Simulation summary

Ba2YBiO6 [C2/m]; r2SCAN; total spin moment 0.00 μB/formula unit
Ca3Pt2 [P4/mbm]; PBEsol; total spin moment 0.00 μB/formula unit
Fe3Sb2S4 [P2_1/c]; PBE; total spin moment 0.00 μB/formula unit
Bi3Sb [R-3m]; r²SCAN+D4; total spin moment 0.00 μB/formula unit
CoFe7 [Fm-3m]; PBEsol+SOC (remark: doubtful; another spin order may be lower); total spin moment 2.60 μB/formula unit
Gd2GaAlO6 [R3]; HSE06 (remark: another spin order may be lower); total spin moment 14.0 μB/formula unit
PbLuO2F [Pnma]; r²SCAN+rVV10; total spin moment 0.00 μB/formula unit
CsMnFeO6 [P-31m]; PBEsol (remark: not the ground state); total spin moment 2.94 μB/formula unit
Ti3CuO [Cmcm]; r2SCAN; total spin moment 0.00 μB/formula unit
Mg2InTaO6 [R3]; r2SCAN; total spin moment 0.00 μB/formula unit
HfPtCo4 [F-43m]; PBEsol (remark: another spin order may be lower); total spin moment 5.47 μB/formula unit
Li5DyS4 [R3m]; r2SCAN (remark: 4f moments left out); total spin moment 0.00 μB/formula unit
Si7Se4S10 [Ibam]; r²SCAN+rVV10; total spin moment 0.00 μB/formula unit
La2PI2 [P-3m1]; vdW-DF3-opt2; total spin moment 0.00 μB/formula unit
Co2SnSe4 [P-42m]; r2SCAN; total spin moment 0.00 μB/formula unit
gamma-silver sulfide iodide; r2SCAN; total spin moment 0.00 μB/formula unit
O3-type sodium ferrite; r²SCAN+U; total spin moment 0.00 μB/formula unit
Mn3ZnF8 [P2/m]; HSEsol (remark: another spin order may be lower); total spin moment 15.0 μB/formula unit
FeMn2Pt [Pmmm]; PBE (remark: not the ground state); total spin moment 0.00 μB/formula unit
Pt4NiHg [P4/mmm]; PBEsol (remark: doubtful; another spin order may be lower); total spin moment 1.36 μB/formula unit
Co4Sn [R-3m]; r2SCAN; total spin moment 7.42 μB/formula unit
LuFe2O4 [R-3m]; r²SCAN+D4 (remark: in its own antiferromagnetic order); total spin moment 0.00 μB/formula unit
Pd4Au3Ga [I4/mmm]; r2SCAN; total spin moment 0.00 μB/formula unit
MnFe2 [Fmmm]; PBEsol (remark: another spin order may be lower); total spin moment 4.95 μB/formula unit
Fe13In2Ga [Amm2]; r2SCAN (remark: another spin order may be lower); total spin moment 34.35 μB/formula unit
orthorhombic CaGe2O5; r²SCANh; total spin moment 0.00 μB/formula unit
VSiO3 [R-3]; HSE06; total spin moment 0.00 μB/formula unit
LaCrH6 [R-3m]; r2SCAN; total spin moment 0.00 μB/formula unit
HgThSe2 [Amm2]; HSEsol; total spin moment 0.00 μB/formula unit
HfMoO4 [I4_1md]; r2SCAN; total spin moment 2.00 μB/formula unit
LiNbO3-type lead nickelate; r²SCAN+U; total spin moment 0.00 μB/formula unit
Sc2Co3Ge4 [Cmce]; r2SCAN; total spin moment 0.00 μB/formula unit